DFT results

PbCd2CoF8 (No. 10) by r²SCAN+U shifted to the HSE06 gap => photon energy at which the direct absorption coefficient reaches 1 μm⁻¹ 4.86 eV, calculated absorption onset relative to the band gap 0.28 eV, photon energy at which the direct absorption coefficient reaches 10 μm⁻¹ 5.63 eV, α_direct at λ = 589 nm 0.00 per μm, photovoltaic efficiency limit of a 0.5 μm film from direct optical transitions 0.0 %
LiBiMnCl6 (No. 163) by r²SCAN+U+rVV10 shifted to the HSE06 gap => photon energy at which the direct absorption coefficient reaches 1 μm⁻¹ 4.71 eV, calculated absorption onset relative to the band gap 0.08 eV, photon energy at which the direct absorption coefficient reaches 10 μm⁻¹ 4.96 eV, α_direct at λ = 589 nm 0.00 per μm, photovoltaic efficiency limit of a 0.5 μm film from direct optical transitions 0.0 %
ordered Hg0.5Zn0.5O (No. 33) by r²SCAN shifted to the HSE06 gap => photon energy at which the direct absorption coefficient reaches 1 μm⁻¹ 2.93 eV, calculated absorption onset relative to the band gap 0.28 eV, photon energy at which the direct absorption coefficient reaches 10 μm⁻¹ 3.48 eV, α_direct at λ = 589 nm 0.00 per μm, photovoltaic efficiency limit of a 0.5 μm film from direct optical transitions 4.8 %
BaAl2SiS6 (No. 1) by r²SCAN shifted to the HSE06 gap => photon energy at which the direct absorption coefficient reaches 1 μm⁻¹ 4.30 eV, calculated absorption onset relative to the band gap 0.47 eV, photon energy at which the direct absorption coefficient reaches 10 μm⁻¹ 4.89 eV, α_direct at λ = 589 nm 0.00 per μm, photovoltaic efficiency limit of a 0.5 μm film from direct optical transitions 0.0 %
CaPa(PO4)2 (No. 2) by r²SCAN shifted to the HSE06 gap => photon energy at which the direct absorption coefficient reaches 1 μm⁻¹ 3.18 eV, calculated absorption onset relative to the band gap 0.07 eV, photon energy at which the direct absorption coefficient reaches 10 μm⁻¹ 6.45 eV, α_direct at λ = 589 nm 0.00 per μm, photovoltaic efficiency limit of a 0.5 μm film from direct optical transitions 1.6 %
Cs2LiRh3F12 (R-3m) by r²SCAN shifted to the HSE06 gap => photon energy at which the direct absorption coefficient reaches 1 μm⁻¹ 3.53 eV, calculated absorption onset relative to the band gap 0.07 eV, photon energy at which the direct absorption coefficient reaches 10 μm⁻¹ 3.75 eV, α_direct at λ = 589 nm 0.00 per μm, photovoltaic efficiency limit of a 0.5 μm film from direct optical transitions 1.2 %
LaSc(AsO4)2 (No. 164) by r²SCAN shifted to the HSE06 gap => photon energy at which the direct absorption coefficient reaches 1 μm⁻¹ 6.17 eV, calculated absorption onset relative to the band gap 0.51 eV, photon energy at which the direct absorption coefficient reaches 10 μm⁻¹ 6.32 eV, α_direct at λ = 589 nm 0.00 per μm, photovoltaic efficiency limit of a 0.5 μm film from direct optical transitions 0.0 %
Ba3TiTa4O15 (No. 127) by r²SCAN shifted to the HSE06 gap => photon energy at which the direct absorption coefficient reaches 1 μm⁻¹ 3.92 eV, calculated absorption onset relative to the band gap 0.34 eV, photon energy at which the direct absorption coefficient reaches 10 μm⁻¹ 4.13 eV, α_direct at λ = 589 nm 0.00 per μm, photovoltaic efficiency limit of a 0.5 μm film from direct optical transitions 0.1 %
Sr(AsF6)(BF4) (Pnma) by r²SCAN shifted to the HSE06 gap => photon energy at which the direct absorption coefficient reaches 1 μm⁻¹ 8.69 eV, calculated absorption onset relative to the band gap 0.67 eV, photon energy at which the direct absorption coefficient reaches 10 μm⁻¹ 9.20 eV, α_direct at λ = 589 nm 0.00 per μm, photovoltaic efficiency limit of a 0.5 μm film from direct optical transitions 0.0 %
Cs3Nd2ErSe6 (C2/m) by r²SCAN+rVV10 shifted to the HSE06 gap (remark: 4f levels left out) => photon energy at which the direct absorption coefficient reaches 1 μm⁻¹ 3.17 eV, calculated absorption onset relative to the band gap 0.60 eV, photon energy at which the direct absorption coefficient reaches 10 μm⁻¹ 3.28 eV, α_direct at λ = 589 nm 0.00 per μm, photovoltaic efficiency limit of a 0.5 μm film from direct optical transitions 2.5 %
europium(III) tungstate (No. 15) by r²SCAN shifted to the HSE06 gap => photon energy at which the direct absorption coefficient reaches 1 μm⁻¹ 3.31 eV, calculated absorption onset relative to the band gap 0.02 eV, photon energy at which the direct absorption coefficient reaches 10 μm⁻¹ 3.36 eV, α_direct at λ = 589 nm 0.00 per μm, photovoltaic efficiency limit of a 0.5 μm film from direct optical transitions 2.2 %
Pu3TeCl7 (No. 156) by r²SCAN+rVV10 shifted to the HSE06 gap => photon energy at which the direct absorption coefficient reaches 1 μm⁻¹ 2.79 eV, calculated absorption onset relative to the band gap 0.07 eV, photon energy at which the direct absorption coefficient reaches 10 μm⁻¹ 3.11 eV, α_direct at λ = 589 nm 0.00 per μm, photovoltaic efficiency limit of a 0.5 μm film from direct optical transitions 7.1 %
BaSr3Cu8(BO3)8 (P222) by r²SCAN shifted to the HSE06 gap => photon energy at which the direct absorption coefficient reaches 1 μm⁻¹ 3.90 eV, calculated absorption onset relative to the band gap 0.06 eV, photon energy at which the direct absorption coefficient reaches 10 μm⁻¹ 3.96 eV, α_direct at λ = 589 nm 0.00 per μm, photovoltaic efficiency limit of a 0.5 μm film from direct optical transitions 0.1 %
Ag2UO2F4 (C2/m) by r²SCAN shifted to the HSE06 gap => photon energy at which the direct absorption coefficient reaches 1 μm⁻¹ 3.74 eV, calculated absorption onset relative to the band gap 0.12 eV, photon energy at which the direct absorption coefficient reaches 10 μm⁻¹ 3.92 eV, α_direct at λ = 589 nm 0.00 per μm, photovoltaic efficiency limit of a 0.5 μm film from direct optical transitions 0.4 %
C10H21Cl2N3OPt (No. 2) by r²SCAN+rVV10 shifted to the HSE06 gap => photon energy at which the direct absorption coefficient reaches 1 μm⁻¹ 5.08 eV, calculated absorption onset relative to the band gap 0.10 eV, photon energy at which the direct absorption coefficient reaches 10 μm⁻¹ 6.39 eV, α_direct at λ = 589 nm 0.00 per μm, photovoltaic efficiency limit of a 0.5 μm film from direct optical transitions 0.0 %
RbNpGeO5 (No. 15) by r²SCAN shifted to the HSE06 gap => photon energy at which the direct absorption coefficient reaches 1 μm⁻¹ 3.31 eV, calculated absorption onset relative to the band gap 0.06 eV, photon energy at which the direct absorption coefficient reaches 10 μm⁻¹ 4.92 eV, α_direct at λ = 589 nm 0.00 per μm, photovoltaic efficiency limit of a 0.5 μm film from direct optical transitions 1.9 %